We ran DFT (r2SCAN) on La2RuAgIn [P21/m] and found that its absorption of a small sphere in water (400 to 700 nm) is 16 μm²/μm³ and its absorption of a small sphere in water (700 to 1350 nm) is 5.3 μm²/μm³.
We ran DFT (r2SCAN) on MgZr₂Nb [#123] and found that its absorption of a small sphere in water (400 to 700 nm) is 14 μm²/μm³ and its absorption of a small sphere in water (700 to 1350 nm) is 6.0 μm²/μm³.
We ran DFT (r2SCAN) on YPt₉Sn₂ [#123] and found that its absorption of a small sphere in water (400 to 700 nm) is 10 μm²/μm³ and its absorption of a small sphere in water (700 to 1350 nm) is 3.2 μm²/μm³.
We ran DFT (r2SCAN) on WPt₃ [#139] and found that its absorption of a small sphere in water (400 to 700 nm) is 6.8 μm²/μm³ and its absorption of a small sphere in water (700 to 1350 nm) is 3.6 μm²/μm³.
When Ca₂YInO [#123] is calculated with DFT (r2SCAN), the absorption of a small sphere in water (400 to 700 nm) is 19 μm²/μm³ and the absorption of a small sphere in water (700 to 1350 nm) is 5.1 μm²/μm³.
When BaZn₄Sn₃ [#123] is calculated with DFT (r2SCAN), the absorption of a small sphere in water (400 to 700 nm) is 11 μm²/μm³ and the absorption of a small sphere in water (700 to 1350 nm) is 4.7 μm²/μm³.
We ran DFT (r2SCAN) on AuInGa2 [P21/m] and found that its absorption of a small sphere in water (400 to 700 nm) is 7.3 μm²/μm³ and its absorption of a small sphere in water (700 to 1350 nm) is 2.2 μm²/μm³.
We ran DFT (r2SCAN) on Sc2TiGa9 [P4/mmm] and found that its absorption of a small sphere in water (400 to 700 nm) is 10 μm²/μm³ and its absorption of a small sphere in water (700 to 1350 nm) is 4.6 μm²/μm³.
When Ni₃Al₂ [#43] is calculated with DFT (r2SCAN), the absorption of a small sphere in water (400 to 700 nm) is 19 μm²/μm³ and the absorption of a small sphere in water (700 to 1350 nm) is 6.3 μm²/μm³.
We ran r2SCAN+rVV10 on CePuAs₂ [#123] and found that its absorption of a small sphere in water (400 to 700 nm) is 13 μm²/μm³ and its absorption of a small sphere in water (700 to 1350 nm) is 4.9 μm²/μm³.
We ran r2SCAN+rVV10 on ZrTaSe₄ [#10] and found that its absorption of a small sphere in water (400 to 700 nm) is 20 μm²/μm³ and its absorption of a small sphere in water (700 to 1350 nm) is 6.6 μm²/μm³.
We ran DFT (r2SCAN) on HfPdIn [P-62c] and found that its absorption of a small sphere in water (400 to 700 nm) is 13 μm²/μm³ and its absorption of a small sphere in water (700 to 1350 nm) is 3.5 μm²/μm³.
When ordered Mg₀.₇₅Zn₀.₂₅Zr₃ [#123] is calculated with DFT (r2SCAN), the absorption of a small sphere in water (400 to 700 nm) is 15 μm²/μm³ and the absorption of a small sphere in water (700 to 1350 nm) is 4.1 μm²/μm³.
We ran DFT (r2SCAN) on SrLa5Al3 [P63/mcm] and found that its absorption of a small sphere in water (400 to 700 nm) is 19 μm²/μm³ and its absorption of a small sphere in water (700 to 1350 nm) is 4.5 μm²/μm³.
We ran DFT (r2SCAN) on Zr₂TiAuC [#123] and found that its absorption of a small sphere in water (400 to 700 nm) is 13 μm²/μm³ and its absorption of a small sphere in water (700 to 1350 nm) is 4.3 μm²/μm³.
We ran DFT (r2SCAN) on Y₂Mg₃Pd₂ [#12] and found that its absorption of a small sphere in water (400 to 700 nm) is 29 μm²/μm³ and its absorption of a small sphere in water (700 to 1350 nm) is 4.8 μm²/μm³.
We ran DFT (r2SCAN) on Ti₃Ni₂Au₃ [#189] and found that its absorption of a small sphere in water (400 to 700 nm) is 12 μm²/μm³ and its absorption of a small sphere in water (700 to 1350 nm) is 4.3 μm²/μm³.
We ran r2SCAN+rVV10 on TaNbCTe₂ [#156] and found that its absorption of a small sphere in water (400 to 700 nm) is 12 μm²/μm³ and its absorption of a small sphere in water (700 to 1350 nm) is 4.2 μm²/μm³.
When HfNbFe2 [P4/mmm] is calculated with DFT (r2SCAN), the absorption of a small sphere in water (400 to 700 nm) is 11 μm²/μm³ and the absorption of a small sphere in water (700 to 1350 nm) is 4.4 μm²/μm³.
We ran DFT (r2SCAN) on Sr₅PdAu₂ [#140] and found that its absorption of a small sphere in water (400 to 700 nm) is 42 μm²/μm³ and its absorption of a small sphere in water (700 to 1350 nm) is 5.5 μm²/μm³.
When Sr₇Sn₃O₂ [#65] is calculated with DFT (r2SCAN), the absorption of a small sphere in water (400 to 700 nm) is 17 μm²/μm³ and the absorption of a small sphere in water (700 to 1350 nm) is 6.9 μm²/μm³.
When Mg₄IrPtGe₂ [#187] is calculated with DFT (r2SCAN), the absorption of a small sphere in water (400 to 700 nm) is 16 μm²/μm³ and the absorption of a small sphere in water (700 to 1350 nm) is 5.2 μm²/μm³.
We ran DFT (r2SCAN) on Zr₃RuCu [#63] and found that its absorption of a small sphere in water (400 to 700 nm) is 14 μm²/μm³ and its absorption of a small sphere in water (700 to 1350 nm) is 4.1 μm²/μm³.
When Bi₃Sb [#25] is calculated with r2SCAN+rVV10, the absorption of a small sphere in water (400 to 700 nm) is 6.4 μm²/μm³ and the absorption of a small sphere in water (700 to 1350 nm) is 1.6 μm²/μm³.
When Sr₂Ni₃PdSb₄ [#115] is calculated with DFT (r2SCAN), the absorption of a small sphere in water (400 to 700 nm) is 24 μm²/μm³ and the absorption of a small sphere in water (700 to 1350 nm) is 8.0 μm²/μm³.
When Ba₂RhGa₇ [#115] is calculated with DFT (r2SCAN), the absorption of a small sphere in water (400 to 700 nm) is 16 μm²/μm³ and the absorption of a small sphere in water (700 to 1350 nm) is 4.7 μm²/μm³.
When AgSn₅ [#65] is calculated with DFT (r2SCAN), the absorption of a small sphere in water (400 to 700 nm) is 5.9 μm²/μm³ and the absorption of a small sphere in water (700 to 1350 nm) is 1.6 μm²/μm³.
When YAuAl₃ [#107] is calculated with DFT (r2SCAN), the absorption of a small sphere in water (400 to 700 nm) is 12 μm²/μm³ and the absorption of a small sphere in water (700 to 1350 nm) is 4.1 μm²/μm³.
When La₈CoNiRh₂ [#65] is calculated with DFT (r2SCAN), the absorption of a small sphere in water (400 to 700 nm) is 19 μm²/μm³ and the absorption of a small sphere in water (700 to 1350 nm) is 4.4 μm²/μm³.
We ran DFT (r2SCAN) on ZrRh₅Si [#123] and found that its absorption of a small sphere in water (400 to 700 nm) is 12 μm²/μm³ and its absorption of a small sphere in water (700 to 1350 nm) is 4.8 μm²/μm³.
When YCu₃Ga₂ [#194] is calculated with DFT (r2SCAN), the absorption of a small sphere in water (400 to 700 nm) is 25 μm²/μm³ and the absorption of a small sphere in water (700 to 1350 nm) is 4.5 μm²/μm³.
We ran r2SCAN+rVV10 on Y₄CBi₂ [#139] and found that its absorption of a small sphere in water (400 to 700 nm) is 12 μm²/μm³ and its absorption of a small sphere in water (700 to 1350 nm) is 12 μm²/μm³.